Within HSE06, ordered Hf0.5Ti0.5GeO4 (Imm2, orthorhombic) ((001) plane strained biaxially by +0.75%) is found to have a first-shell Ge bond distance (max.) of 2.025 angstrom and an out-of-plane strain ε_⊥ for the (001) orientation of -0.478 %.